## cesium lithium oxide CsLiO2 (space group Cmme)
r²SCAN+rVV10 results
unit-cell volume: 245.6 Å³
number of formula units Z: 4

## AcAsS3 (space group Pna2_1)
r²SCAN+rVV10 results
conventional cell volume: 492.8 Å³
number of atoms in the cell: 20

## lithium silver bromide Li3AgBr4 (space group I-42m)
r2SCAN results
volume of the conventional unit cell (16 atoms): 419.5 Å³

## zirconium zinc germanide ZrZnGe (space group I4/mmm)
r2SCAN results
unit cell volume (12 atoms): 208.2 Å³

## Li2Tl2STe3 (space group C2)
HSE06 results
unit cell volume: 498.1 Å³
number of formula units Z: 2

## cesium rhenium fluoride Cs2ReF6 (space group P-3m1)
r2SCAN results
unit cell volume (Z = 1): 170.4 Å³

## intermetallic Zr3Ag (space group Pm-3n)
r2SCAN results
volume of the unit cell: 170.7 Å³
number of formula units Z: 2
volume per atom: 21.34 Å³

## NaPoRb (space group P4/nmm)
mBEEF results
volume of the conventional unit cell: 240.6 Å³
number of atoms in the cell: 6

## KClF6 (space group R-3)
r2SCAN results
conventional cell volume (hexagonal axes): 336.7 Å³
number of formula units Z: 3

## magnesium cadmium zinc telluride Mg2Cd3ZnTe6 (space group C222)
PBEsol results
unit cell volume: 786.6 Å³
number of formula units Z: 2

## Pb7Si2C3 (space group Cm)
PBEsol results
volume of the unit cell (Z = 2): 605.6 Å³

## intermetallic NaCdBi (space group F-43m)
r2SCAN results
unit-cell volume (12 atoms): 346.3 Å³

## potassium hafnium iridium oxide K2HfIrO6 (space group Fm-3m)
r2SCAN results
unit cell volume: 510.4 Å³
number of formula units Z: 4

## iron cobalt boride FeCoB2 (space group Pmn2_1)
PBE results
unit-cell volume: 62.95 Å³
number of atoms in the cell: 8

## 1T-MoS2
LDA results
unit-cell volume (Z = 1): 49.48 Å³

## 3R-S2Ta (space group R3m)
PBE+D3(BJ) results
unit cell volume (hexagonal axes): 168.3 Å³
number of atoms in the cell: 9